{"compound": "Pr2O2Se(01-11) surface", "space_group": "P-3m1", "system": "O-terminated, with Pr beneath, from the bulk band edges", "method": "DFT-r2SCAN", "remark": "4f levels left out", "surface ionization potential [eV]": 5.05}
{"compound": "monoclinic ZrO2", "space_group": "P2_1/c", "system": "Mg-F pair (Mg_{Zr}–F_{i})", "method": "DFT-r2SCAN", "remark": "Mg_Zr–F_i(-1) can rearrange into a lower defect; Mg_Zr–F_i can rearrange into a lower defect", "metastable (-2/-1) thermodynamic transition level above the valence band edge [eV]": 1.33}
{"compound": "UCoGe(010) surface", "space_group": "Pnma", "system": "film thickness 8.7 Å", "method": "rVV10", "net magnetic moment μ [μB/atom]": 0.40}
{"compound": "TiCo2Al3", "space_group": "P4/mmm", "method": "DFT-r2SCAN", "ρλ along the c-axis [10⁻¹⁶ Ω m²]": 16.10}
{"compound": "Sr3GeBr2", "space_group": "Immm", "method": "r2SCAN+rVV10", "compression modulus [GPa]": 28}
{"compound": "AgCu2SbS4", "space_group": "I-42m", "method": "PET-MAD-S 1.6 (machine-learned potential)", "remark": "without LO-TO splitting", "highest phonon wavenumber at q = 0 (without LO–TO splitting) [cm^-1]": 327}
{"compound": "Ni2PtGe", "space_group": "P4/mmm", "method": "DFT-r2SCAN", "compression modulus [GPa]": 220}
{"compound": "CsRb2MnO4", "space_group": "I-42m", "method": "r2SCAN+U shifted to the HSE06 gap", "n⊥c (λ = 589 nm)": 1.79, "refractive index nc at 589 nm": 1.77}
{"compound": "Ba2SrB18", "space_group": "P4/mmm", "method": "DFT-r2SCAN", "Vzz at the Ba nucleus [×10²¹ V/m²]": -0.06, "quadrupole asymmetry parameter for barium": 0.00, "Ba quadrupolar coupling constant CQ (absolute value) [MHz]": 0.366, "highest nuclear quadrupole resonance frequency of barium [MHz]": 0.183, "Vzz at the Sr nucleus [×10²¹ V/m²]": -0.04, "quadrupole asymmetry parameter for strontium": 0.00}
{"compound": "In2GaAuO6", "space_group": "P-1", "method": "DFT-PBEsol", "total (electronic + ionic) dielectric constant": 16.2}
{"compound": "Ag2CdSiTe2Se2", "space_group": "C2", "system": "negative charge carriers (e⁻)", "method": "r2SCAN+SOC", "remark": "The undoped crystal's own electrons and holes change the coefficient by 10 μV/K or more up to 10¹⁸ per cm³ at 900 K, and the second set's often at heavier doping and lower temperature too. Those values hang on the gap, and on giving electrons and holes the same relaxation time. r2SCAN usually makes a gap too narrow. HSE06 gives these bands a gap of 1.18 eV", "Seebeck coefficient S at T = 300 K and doping concentration 1e+18 cm⁻³ [uV/K]": -224, "Seebeck coefficient S at T = 300 K and doping concentration 1e+19 cm⁻³ [uV/K]": -78, "Seebeck coefficient S at T = 300 K and doping concentration 1e+20 cm⁻³ [uV/K]": -29}
{"compound": "half-Heusler MnCuSb(110) surface", "system": "MnCuSb-terminated, with MnCuSb beneath", "method": "DFT-r2SCAN", "E_vac − EF [eV]": 4.33}